Within r²SCAN, AlB2-type ZrB2 in P6/mmm is found to have a r2SCAN square-wire resistivity ρ (w = 8 nm, T = 300 K, any SOC correction included) of 29.1 uOhm cm, a r2SCAN Drude scattering time τ of electrons at room temperature, including any SOC correction of 46.1 fs, a r2SCAN Ziman electron-phonon resistivity at 77 K, SOC-corrected where applicable of 0.25 uOhm cm, a plasma frequency (r2SCAN, with any SOC correction) of 4.54 eV, a temperature coefficient of the phonon-limited resistivity at room temperature (r2SCAN, with any spin-orbit correction) of 0.518 % per K and a ρ_max/ρ_min over crystal directions of 1.23.

Within r²SCAN, Mo2RuAl4B2 in Pmmm is found to have a r2SCAN square-wire resistivity ρ (w = 8 nm, T = 300 K, any SOC correction included) of 17.2 uOhm cm, a r2SCAN Drude scattering time τ of electrons at room temperature, including any SOC correction of 21.0 fs, a r2SCAN Ziman electron-phonon resistivity at 77 K, SOC-corrected where applicable of 1.49 uOhm cm, a plasma frequency (r2SCAN, with any SOC correction) of 3.79 eV, a temperature coefficient of the phonon-limited resistivity at room temperature (r2SCAN, with any spin-orbit correction) of 0.422 % per K and a ρ_max/ρ_min over crystal directions of 350.35.